{"formula": "Zr3Al3Si2C4", "sg": "P-3m1", "xc": "GGA-PBEsol", "volume of the conventional unit cell [Å³]": 161.3, "number of formula units Z": 1}
{"formula": "Cu4CoIrMoW", "sg": "Amm2, no. 38", "xc": "PET-OMat-S (machine-learned potential)", "unit-cell volume (16 atoms) [Å³]": 211.1, "volume per atom [Å³]": 13.19}